Calculated properties

With r2SCAN, we obtain for cubic SrSnO3 [Pm-3m] a net magnetic moment of 0.00 μB per formula unit.
Calculations on DyTi₂In₄ [I4/mmm, #139] with EV93 (remark: doubtful: the cells may be in different spin or electronic states, so their differences needn't come from the stated change; another spin order may be lower) yield a net magnetic moment of 4.56 μB per formula unit.
Calculations on LaFe₄Co₅Si₄ [I4/mcm, #140] with r2SCAN (remark: the magnetic order is undecided) yield a net magnetic moment of 0.00 μB per formula unit.
Calculations on KTlS [P63/mmc] with r2SCAN yield a net magnetic moment of 0.00 μB per formula unit.
With r2SCAN, we obtain for Ba₂LaNi₃O₇ [Pmmm, #47] (remark: the magnetic order is undecided) a net magnetic moment of 1.49 μB per formula unit.
With r2SCAN, we obtain for AgAlCl₄ [Pmn2₁, #31] a net magnetic moment of 0.00 μB per formula unit.
Calculations on KMnTiCl₆ [C2/c, #15] with r²SCAN+U+rVV10 yield a net magnetic moment of 6.00 μB per formula unit.
With r²SCAN+rVV10, we obtain for YWN2 [Pnma] a net magnetic moment of 0.00 μB per formula unit.
With r2SCAN, we obtain for BaPt₃Ge [P4/nmm, #129] a net magnetic moment of 0.00 μB per formula unit.
Calculations on CaFe₂O₄ [R3m, #160] with r²SCAN+U yield a net magnetic moment of 5.00 μB per formula unit.
With r²SCAN+rVV10, we obtain for Mg3Si2Te6 [R-3] a net magnetic moment of 0.00 μB per formula unit.
Calculations on LaMnAl₂ [P4/mmm, #123] with LAK (remark: another spin order may be lower) yield a net magnetic moment of 3.21 μB per formula unit.
Calculations on BaTaNbO6 [P-31m] with PBE yield a net magnetic moment of 0.00 μB per formula unit.
With HSE06, we obtain for Sr₃Sc₂O₆ [Cmcm, #63] a net magnetic moment of 0.00 μB per formula unit.
With HSE06, we obtain for double perovskite Ba₂CdWO₆ [Fm3̄m, #225] a net magnetic moment of 0.00 μB per formula unit.
With r²SCAN+D4, we obtain for LiBiSeS [Cmc2₁, #36] a net magnetic moment of 0.00 μB per formula unit.
With r2SCAN, we obtain for Li13Mg8Cu15Sb4 [P-3m1] a net magnetic moment of 0.00 μB per formula unit.
Calculations on CoNi₃Al₂ [P2/m, #10] with PBEsol+SOC (remark: another spin order may be lower) yield a net magnetic moment of 1.67 μB per formula unit.
Calculations on Er₂PtS [Cmcm, #63] with r2SCAN (remark: 4f moments left out) yield a net magnetic moment of 0.00 μB per formula unit.
Calculations on GdFeGe₂ [Cmcm, #63] with PBEsol (remark: another spin order may be lower) yield a net magnetic moment of 7.40 μB per formula unit.
Calculations on tetragonal Mo₅Si₃ with r2SCAN yield a net magnetic moment of 0.00 μB per formula unit.
With r2SCAN, we obtain for pyrochlore Bi₂Zr₂O₇ a net magnetic moment of 0.00 μB per formula unit.
Calculations on GaVO₄ [P1̄, #2] with r2SCAN yield a net magnetic moment of 0.00 μB per formula unit.
With PBEsol, we obtain for LaCo₂Al [R3̄m, #166] (remark: doubtful: it relaxed to a cell whose proportions differ from the given one's by over 8%; other calculations of this phase find no net moment) a net magnetic moment of 0.95 μB per formula unit.
Calculations on Ni₃Au₄ [I4/mmm, #139] with OFR2 yield a net magnetic moment of 1.10 μB per formula unit.
Calculations on Tutton salt Tl₂Co(SeO₄)₂·6H₂O with r²SCAN+U yield a net magnetic moment of 3.00 μB per formula unit.
Calculations on TiCoCu [P4/nmm, #129] with PBEsol yield a net magnetic moment of 0.47 μB per formula unit.
With r2SCAN, we obtain for SrP [P6̄2m, #189] a net magnetic moment of 0.00 μB per formula unit.
With r2SCAN, we obtain for LiMg₂AlO₄ [I4/mmm, #139] a net magnetic moment of 0.00 μB per formula unit.
Calculations on CsCaAuHg3 [P21/m] with r2SCAN yield a net magnetic moment of 0.00 μB per formula unit.
Calculations on Ca2CdWO6 [P21/c] with r²SCAN+U yield a net magnetic moment of 0.00 μB per formula unit.
Calculations on CuTiBr₆ [P1̄, #2] with r²SCAN+rVV10 (remark: the magnetic order is undecided) yield a net magnetic moment of 1.00 μB per formula unit.